First-principles data

Formula & Symmetry & Theory & Result \\
\hline
CuZnS2 & R3m & DFT-r2SCAN & average Bader charge of Cu 0.66 e; average Bader charge of Zn 0.95 e; average Bader charge of S -0.80 e \\
Cs4(SH)2Se & I4/mmm & DFT-HSE06 & computed minimum direct band gap 3.10 eV; computed energy gap including spin-orbit interaction 2.86 eV \\
Zn3SiO & Imma & DFT-PBEsol & computed electronic band gap 0.0 eV \\
Ag3Fe(CN)6 & P-31m & r2SCAN+SOC & MAE/V 0.0090 MJ/m³; magnetic anisotropy energy (MAE) 0.016 meV per magnetic atom \\